{"formula": "calcium magnesium copper antimonide (Ca3Mg2Cu2Sb4)", "sg": "P-3m1, trigonal", "case": "at 600 K", "xc": "r²SCAN+rVV10", "median vg (heat carriers, lowest-κ direction) [km/s]": 1.8, "median phonon lifetime (heat-carrying modes, minimum-κ direction) [ps]": 7.2}
{"formula": "intermetallic RhIn2", "sg": "Fm-3m, cubic", "case": "(311)-oriented surface, 11.4 Å film", "xc": "mBEEF", "remark": "doubtful: it includes the strain energy of another functional's geometry", "surface energy [J/m2]": 1.15}